Within DFT-HSE06, Al2ZnO4 spinel(110) surface (a half layer of Al termination above O, from the bulk band edges) is found to have a surface ionization energy of 7.40 eV.
Within DFT-PBEsol, tetragonal AuCsBr3 perovskite(100) surface (#139) (film thickness 11.5 Å) is found to have a surface ionization energy of 6.15 eV.
Within DFT-PBEsol, the (010) surface of SrInClBr2 (P21/m) (9.4 Å film) is found to have a surface ionization energy of 5.63 eV.
InSbSe3(100) surface (#62) (film thickness 5.0 Å) was studied in HISS, where its surface ionization energy equals 5.91 eV.
The (001) surface of Cu2NiO3 (Pmmn) (ending in Ni over O and 2 Cu, from the bulk band edges) was studied in DFT-HSE06, where its surface ionization energy equals 4.85 eV.
The (100) surface of Li2SrI4 (C2/m) was studied in r²SCAN+rVV10, where its surface ionization energy equals 7.03 eV.
Within DFT-r2SCAN, SnCdAsP(010) surface (#9) is found to have a surface ionization energy of 5.33 eV.
BaB2F8(100) surface (#12) (F termination above B, from the bulk band edges) was studied in DFT-r2SCAN, where its surface ionization energy equals 11.28 eV.